Computed values

Hf2InC MAX phase (space group P63/mmc), neutral In vacancy, In-rich / DFT (r2SCAN) / defect formation enthalpy ΔH<sub>f</sub>: 3.03 eV